DFT results

crystal; symmetry; functional; result
B2InTi2; P-6m2; r²SCAN+rVV10; "volume of the unit cell (Z = 1) 64.05 Å³; volume per atom 12.81 Å³"
nitronium nitrate (dinitrogen pentoxide); P6_3/mmc; PET-MAD-S 1.6+D3(BJ) (machine-learned potential); conventional cell volume (Z = 2) 158.7 Å³
Ba2TiSnO6; P4/mmm; r2SCAN; cell volume V (10 atoms) 134.7 Å³
ScFeC2; Amm2; MACE-MPA-0 (machine-learned potential); "cell volume 84.66 Å³; number of atoms in the cell 8"
GeSb2Se4; R3m; rev-vdW-DF2; volume of the conventional unit cell (hexagonal axes, Z = 3) 546.3 Å³
AgInSeTe; I2_12_12_1; OFR2; volume of the conventional unit cell (Z = 4) 482.1 Å³
AsCu3Se4; P-43m; r2SCAN; "cell volume 171.6 Å³; number of atoms in the cell 8"
Cd4HgTe5; R3m; Stillinger-Weber (force field); "conventional cell volume (hexagonal axes) 1018 Å³; number of atoms in the cell 30"
Mg2Rh4SiSn3Y2; Cm; PBEsol; "conventional cell volume 450.7 Å³; number of formula units Z 2"
Al2BiO5; C2/c; PBEsol; "unit cell volume 353.7 Å³; number of atoms in the cell 32"
Ni5AuZn4; P4/mmm; r2SCAN; volume of the conventional unit cell (10 atoms) 120.3 Å³
Al2O11Si2Sn2; P-1; rVV10; "unit cell volume 244.8 Å³; number of formula units Z 1"
CoNi4W3; P4/mmm; PET-OMat-S (machine-learned potential); "cell volume 102.5 Å³; number of atoms in the cell 8"
MgHfN2; I41/amd; r²SCAN+rVV10; "unit-cell volume (16 atoms) 177.3 Å³; volume per atom 11.08 Å³"
Ge2Mo2Sr; I4/mmm; r2SCAN; unit cell volume (10 atoms) 197.7 Å³
La2Ni2Se; Cmmm; r2SCAN; volume of the conventional unit cell (Z = 2) 218.5 Å³
sodium lanthanum titanate; Pmn2_1; r2SCAN; "cell volume 230.6 Å³; number of atoms in the cell 20"
AlGeNi2; Fm-3m; PW91; unit cell volume (Z = 4) 198.4 Å³
Sr3Ta2O7; I4/mmm; r2SCAN; cell volume V (24 atoms) 334.6 Å³
CdSSeZn; P3m1; Stillinger-Weber (force field); "cell volume V 95.30 Å³; number of formula units Z 1; volume per atom 23.83 Å³"
B2 ScAg; Pm-3m; MS2; "volume of the unit cell 39.55 Å³; number of formula units Z 1"
CsMo4S8; P-1; r²SCAN+rVV10; "unit cell volume 317.8 Å³; number of atoms in the cell 13; volume per atom 24.45 Å³"
CoIrMoNi; Pmmm; PBE; "cell volume V 51.17 Å³; number of formula units Z 1; volume per atom 12.79 Å³"
ordered InP0.2As0.8; R3m; GFN1-xTB (tight binding); "unit-cell volume (hexagonal axes) 833.1 Å³; number of atoms in the cell 30; volume per atom 27.77 Å³"
Cu4EuP2; P4_2/mnm; PBE+U; "conventional cell volume 211.3 Å³; number of atoms in the cell 14"
AgHf2Pd; P4/mmm; OFR2; "volume of the conventional unit cell 73.34 Å³; number of atoms in the cell 4; volume per atom 18.33 Å³"
zinc-blende Si0.5Ge0.5; F-43m; MACE-MPA-0 (machine-learned potential); "cell volume 173.6 Å³; number of atoms in the cell 8; volume per atom 21.70 Å³"
tetragonal TlInTe2; I4/mcm; PET-MAD-S 1.6 (machine-learned potential); "volume of the conventional unit cell (16 atoms) 545.2 Å³; volume per atom 34.07 Å³"
Cs2BeCrCl6; P-1; r²SCAN+rVV10; unit cell volume (20 atoms) 552.8 Å³
ordered In0.5GaAl1.5As2Bi; Cm; r²SCAN0; "conventional cell volume 625.8 Å³; number of atoms in the cell 24"
MnP-type palladium monosilicide; -; PET-OMat-S (machine-learned potential); unit cell volume (Z = 4) 120.4 Å³
Ba2BiCd; Fm-3m; r2SCAN; "unit-cell volume 621.8 Å³; number of atoms in the cell 16; volume per atom 38.86 Å³"